At the r²SCAN with HSE06 band edges level, Fe at the Sc position in ScAlTeO6 in P-31c shows a number of unpaired spins in charge state +2 of 3, a number of unpaired spins in charge state 0 of 5, a number of unpaired spins in charge state -1 of 4 and a number of unpaired spins in charge state -3 of 4. According to r²SCAN with HSE06 band edges, Cl on O's site in Mg3TeO6 in R3 (site 9b at 0.05 0.37 0.28) has a number of unpaired spins in charge state +1 of 0.00, a number of unpaired spins in charge state 0 of 1 and a number of unpaired spins in charge state -1 of 0.00. According to r²SCAN with HSE06 band edges, N on O's site in Na2Ta4O11 in R-3c (site 18e at 0.75 0 0.25) (remark: further charges may be stable) has a number of unpaired spins in charge state +3 of 0.00, a number of unpaired spins in charge state +2 of 1, a number of unpaired spins in charge state +1 of 0.00 and a number of unpaired spins in charge state -1 of 0.00. At the r²SCAN with HSE06 band edges level, F at the S position in gudmundite (FeSbS) (remark: further charges may be stable) shows a number of unpaired spins in charge state +1 of 0.00, a number of unpaired spins in charge state 0 of 1 and a number of unpaired spins in charge state -1 of 2. At the r²SCAN+rVV10 with HSE06 band edges level, Zr on Bi's site in Cs3Bi2Br9 in P-3m1 (remark: further charges may be stable) shows a number of unpaired spins in charge state +1 of 0.00 and a number of unpaired spins in charge state 0 of 1. According to r²SCAN+rVV10 with HSE06 band edges, interstitial B in K3BAs2 in C2/c has a number of unpaired spins in charge state +2 of 1, a number of unpaired spins in charge state +1 of 0.00, a number of unpaired spins in charge state 0 of 1 and a number of unpaired spins in charge state -1 of 0.00. According to r²SCAN+rVV10 with HSE06 band edges, Sb vacancy in HgGa4Sb4Te in R3m (site 3a at 0 0 0.05) (remark: further charges may be stable) has a number of unpaired spins in charge state 0 of 1 and a number of unpaired spins in charge state -1 of 0.00. At the r²SCAN with HSE06 band edges level, O vacancy in Sr2SmSbO6 in P21/c (site 4e at 0.18 0.03 0.27) (remark: further charges may be stable) shows a number of unpaired spins in charge state +2 of 0.00, a number of unpaired spins in charge state +1 of 1 and a number of unpaired spins in charge state 0 of 0.00. At the r²SCAN with HSE06 band edges level, F at the Se position in Ta2Pt3Se8 in Pbam (4h site at (0.07, 0.37, 0.5)) shows a number of unpaired spins in charge state +1 of 0.00, a number of unpaired spins in charge state 0 of 1 and a number of unpaired spins in charge state -1 of 0.00. At the r²SCAN+rVV10 with HSE06 band edges level, F at the O position in tetrapotassium decachloro-μ-oxodiruthenate (K4Ru2OCl10) in I4/mmm shows a number of unpaired spins in charge state +1 of 4 and a number of unpaired spins in charge state 0 of 3. According to r²SCAN+rVV10 with HSE06 band edges, antisite Se on the Zn sublattice in ordered ZnTe0.5Se0.5 in Cm (Wyckoff site 2a, x = 0.24, y = 0, z = 0.75) has a number of unpaired spins in charge state +1 of 1, a number of unpaired spins in charge state 0 of 0.00, a number of unpaired spins in charge state -1 of 1 and a number of unpaired spins in charge state -2 of 0.00. At the r²SCAN with HSE06 band edges level, a Nb vacancy in 1:2 ordered perovskite barium magnesium niobium oxide shows a number of unpaired spins in charge state +3 of 2, a number of unpaired spins in charge state +1 of 0.00, a number of unpaired spins in charge state 0 of 1, a number of unpaired spins in charge state -1 of 0.00 and a number of unpaired spins in charge state -5 of 0.00. At the r²SCAN with HSE06 band edges level, a Ta vacancy in CaAlTaO5 in C2/c shows a number of unpaired spins in charge state -5 of 0.00. According to r²SCAN+rVV10 with HSE06 band edges, a Br vacancy in RbTi2Br9 in P2/c (4g site at (0.29, 0.4, 0.45)) (remark: further charges may be stable) has a number of unpaired spins in charge state +1 of 0.00 and a number of unpaired spins in charge state 0 of 1. At the r²SCAN+rVV10 with HSE06 band edges level, Co at the Mg position in ordered Mg0.5Cd0.5Se in R3m shows a number of unpaired spins in charge state +1 of 4 and a number of unpaired spins in charge state 0 of 3. At the r²SCAN with HSE06 band edges level, Al on Si's site in rhombohedral Ca3SiO5 in R3m (site 3a at 0 0 0.66) (remark: further charges may be stable; The perfect crystal gains by a distortion that a defect or a carrier set off in another calculation, so it is probably unstable at 0 K, and these numbers are for the undistorted form) shows a number of unpaired spins in charge state 0 of 1 and a number of unpaired spins in charge state -1 of 0.00. At the r²SCAN+rVV10 with HSE06 band edges level, Ag on Cd's site in AgCd2GaSe4 in I-42m shows a number of unpaired spins in charge state 0 of 1 and a number of unpaired spins in charge state -1 of 0.00. At the r²SCAN with HSE06 band edges level, a native Se interstitial in ordered Cd0.2Zn0.8Se in R3m shows a number of unpaired spins in charge state +1 of 1 and a number of unpaired spins in charge state 0 of 0.00. At the r²SCAN+rVV10 with HSE06 band edges level, a Mg vacancy in ordered Mg0.2Cd0.8S in I-4 shows a number of unpaired spins in charge state +4 of 0.00, a number of unpaired spins in charge state +2 of 0.00, a number of unpaired spins in charge state 0 of 0.00, a number of unpaired spins in charge state -1 of 1 and a number of unpaired spins in charge state -2 of 0.00. At the r²SCAN+rVV10 with HSE06 band edges level, Zr on Y's site in BaYCuSe3 in Cmcm (remark: further charges may be stable) shows a number of unpaired spins in charge state +1 of 0.00 and a number of unpaired spins in charge state 0 of 1. At the r²SCAN with HSE06 band edges level, Cl on S's site in sulvanite Cu3NbS4 in P-43m shows a number of unpaired spins in charge state +1 of 0.00, a number of unpaired spins in charge state 0 of 1 and a number of unpaired spins in charge state -1 of 0.00. According to r²SCAN with HSE06 band edges, Mg at the Sc position in Sc6MoO12 in R-3 has a number of unpaired spins in charge state +2 of 1, a number of unpaired spins in charge state +1 of 0.00 and a number of unpaired spins in charge state -1 of 0.00. According to r²SCAN with HSE06 band edges, antisite Zn on the Al sublattice in spinel zinc aluminum sulfide (remark: further charges may be stable) has a number of unpaired spins in charge state 0 of 1 and a number of unpaired spins in charge state -1 of 0.00. At the r²SCAN with HSE06 band edges level, a Cr vacancy in C40 chromium disilicide shows a number of unpaired spins in charge state -3 of 1. At the r²SCAN with HSE06 band edges level, K on Ba's site in BaBiSbO6 in P-31c (remark: further charges may be stable) shows a number of unpaired spins in charge state +1 of 0.00, a number of unpaired spins in charge state 0 of 1 and a number of unpaired spins in charge state -1 of 0.00. At the r²SCAN+rVV10 with HSE06 band edges level, S at the Cl position in TaI2Cl2 in Immm shows a number of unpaired spins in charge state +1 of 0.00, a number of unpaired spins in charge state 0 of 1 and a number of unpaired spins in charge state -1 of 0.00. According to r²SCAN with HSE06 band edges, vanadium at the Sc position in scandium orthoniobate (ScNbO4) in Pnc2 has a number of unpaired spins in charge state +2 of 0.00, a number of unpaired spins in charge state +1 of 1, a number of unpaired spins in charge state 0 of 2 and a number of unpaired spins in charge state -1 of 3.